Computed values

In₂Pt₃PdLa₂ in P3m1 | r2SCAN meta-GGA | spectral width of the indefinite-permittivity range: 0.00 eV | average imaginary part of the interband relative permittivity (800–2500 nm): 36
La3P2S in Immm | r²SCAN+rVV10 | reflectance at 450 nm: 27 % | reflectance at 550 nm: 28 % | reflectance at 633 nm: 26 % | reflectance at 650 nm: 24 %
BiY₄S₂ in Cmcm | r²SCAN+rVV10 | volume-normalized absorption cross section of a small nanosphere in water (400–700 nm): 23 μm²/μm³ | volume-normalized absorption cross section of a small nanosphere in water (700–1350 nm): 8.1 μm²/μm³
Cr3Si-type V₃Ge | r²SCAN+D4 | orientation-averaged shear modulus G: 67.0 GPa | tensile modulus (isotropic): 181 GPa | effective isotropic Poisson ratio: 0.349 | stiffness matrix element C11: 299 GPa | stiffness matrix element C12: 151 GPa | stiffness matrix element C13: 151 GPa; vs measured: C11 286.6 GPa (A15, single crystal, 77 K), C12 108.2 GPa (A15, single crystal, 298 K)
lanthanum tantalate in P2/c | r2SCAN meta-GGA | Ta quadrupolar coupling constant C_Q (absolute value): 2010 MHz | highest nuclear quadrupole resonance frequency of tantalum: 428 MHz
RaCoO3 in P63/mmc | r²SCAN+U | size of the spin moment per cobalt atom with spin-orbit interaction included: 0.98 μ_B
double perovskite RuGdSr₂O₆ | r2SCAN meta-GGA | rms displacement of Ru along the a axis at 298 K: 0.055 angstrom | root-mean-square displacement of ruthenium atoms along b at 298 K: 0.055 angstrom | root-mean-square displacement of ruthenium along the c axis at 298 K: 0.055 angstrom | rms displacement of O along the a axis at 298 K: 0.090 angstrom | root-mean-square displacement of oxygen atoms along b at 298 K: 0.093 angstrom | root-mean-square displacement of oxygen along the c axis at 298 K: 0.092 angstrom
Sn₂AlPd₆ in P-62m | r2SCAN meta-GGA | V_zz(Al): -0.09 ×10²¹ V/m² | EFG asymmetry parameter η at the Al site: 0.00 | Al quadrupolar coupling constant C_Q (absolute value): 0.327 MHz | highest nuclear quadrupole resonance frequency of aluminum: 0.098 MHz | V_zz(Sn): 12.7 ×10²¹ V/m² | EFG asymmetry parameter η at the Sn site: 0.00
MgCu2-type Al₂Sr | r2SCAN meta-GGA (remark: without LO-TO splitting) | top zone-centre optical mode: 289 1/cm
Ir₂Fe in Cmcm | r2SCAN meta-GGA | mean atomic volume: 13.6 A^3/atom
tristrontium silicate in P-43m | rigid-ion Morse (force field) | min. optical phonon freq. at Γ (imag. as negative): 77.35 1/cm
hexagonal GeSb4Te7 in P-3m1, electrons | r²SCAN + SOC (remark: The undoped crystal's own electrons and holes change the coefficient by 10 μV/K or more up to 10¹⁸ per cm³ at 300 K, up to 10¹⁹ at 600 K and up to 10²⁰ at 900 K, and the second set's often at heavier doping and lower temperature too. Those values, of which some even have their sign reversed, hang on the gap, and on giving electrons and holes the same relaxation time. r2SCAN usually makes a gap too narrow. HSE06 gives these bands a gap of 0.10 eV) | Seebeck coefficient S at T = 300 K and doping concentration 1e+19 cm⁻³: -123 μV/K | Seebeck coefficient S at T = 300 K and doping concentration 1e+20 cm⁻³: -55 μV/K
CdAgCs₂F₆ in I4/mmm | r2SCAN meta-GGA | energy offset ΔE to the next same-spin valence band: 0.11 eV
NaCa4F10 in C2/m | r2SCAN meta-GGA | spin splitting between the valence band edges: 0.06 eV | spin splitting between the conduction band edges: 6.63 eV
MgBa₂P₂ in Cmc2₁, neutral vacant magnesium site, Mg-rich regime | r²SCAN+rVV10 | unrelaxed formation energy E_f: 4.02 eV
In₅N₂As₃ in R3m, at p = 3 GPa | HSE06 hybrid DFT | theoretical VBM–CBM gap: 0.00 eV
NiBaTeO₆ in P312, at T = 600 K | r²SCAN+U | third- to second-order force ratio F_3/F_2 in percent at classical thermal displacements: 19 | 100 × τ_4ph⁻¹/τ_total⁻¹ for heat-carrying modes: 11 | percentage of lattice thermal conductivity from wave-like tunnelling: 5
TiSi (110) (Pnma)/Pd₄S (001) (P-42₁c) interface | r²SCAN+rVV10 | W_sep: 4.19 J m-2 | shortest nearest-neighbour distance across the interface: 2.25 angstrom | ΔΦ (TiSi relative to Pd₄S): -0.347 eV
barium hexafluoroplatinate in R-3m, electrons in the conduction band | r²SCAN + SOC | Seebeck coefficient S at T = 300 K and doping concentration 1e+18 cm⁻³: -732 μV/K | Seebeck coefficient S at T = 300 K and doping concentration 1e+19 cm⁻³: -535 μV/K | Seebeck coefficient S at T = 300 K and doping concentration 1e+20 cm⁻³: -348 μV/K | Seebeck coefficient S at T = 300 K and doping concentration 1e+21 cm⁻³: -196 μV/K
wurtzite zinc oxide in P6₃mc, complex formed by fluorine on the oxygen site and the hydrogen interstitial | HSE06 hybrid DFT (remark: F_O–H_i(+2) is lower with its parts further apart) | (0/+2) transition level above the valence band: 2.42 eV | (0/+2) transition level below the conduction band: 0.11 eV
barium tritelluride in P-42₁m, vacant tellurium site, Wyckoff 4e, x = 0.2, y = 0.7, z = 0.5 | r²SCAN+rVV10 with HSE06 band edges (remark: further charges may be stable) | spectral width of the emission at T = 300 K (h⁺ capture, initial q = -2): 0.37 eV
TcFr₃O₃ in P2₁/m | r²SCAN+rVV10 | highest spin moment in any atom-centred sphere: 0.88 μ_B
CrMnMgS₄ in C2/c | r2SCAN meta-GGA | mean atomic volume: 19.1 A^3/atom
AsTeSe₃ in P2₁/m, (110) surface | r²SCAN+rVV10 (remark: perhaps lowered by a distortion) | E_surf: 0.14 J m-2
BaLiClF₂ in Cmcm | r2SCAN meta-GGA | energy above the hull (EAH): 62 meV/atom | cohesion energy: 4.72 eV atom⁻¹ | density: 4.02 g/cm3
LaGaBi2 in P6/mmm | r²SCAN+rVV10 | unscreened Drude plasma energy: 3.44 eV | minimum principal-axis bare plasma energy ħω_p,min: 2.66 eV | energy of the lowest-lying plasmon: 13.92 eV | plasmonic figure of merit −ε′/ε″ at 633 nm: 0.12 | solar absorptance of an opaque sample: 40 % | visible transmittance T_vis at a film thickness of 10 nm: 29 %
CuIrHf₂ in P4/mmm | r2SCAN meta-GGA | reflectance at 450 nm: 41 % | reflectance at 550 nm: 52 % | reflectance at 633 nm: 54 % | reflectance at 650 nm: 55 %
CaTi₃B₄O₁₂ in C2 | r²SCAN+U | asymptotic Curie temperature: -2.7 K
NiMg₁₁Sr in C2/m | r2SCAN meta-GGA | single-crystal elastic constant C46: 1.5 GPa
GaNb₆C₄ in Cmcm | r²SCAN, from the optical spectrum | intraband plasma energy ħω_p: 3.03 eV
Sc₂GeSb₂Te₇ in P-3m1 | DFT-LDA (remark: doubtful: the gap is so narrow that the bands may be inverted) | directional harmonic mean hole mass ⟨1/m_h*⟩⁻¹: 0.448 m_0
AgGaS2 in Pmn21, (100) surface, 5.8 Å film | DFT (PBEsol) | surface electron affinity (EA): 4.36 eV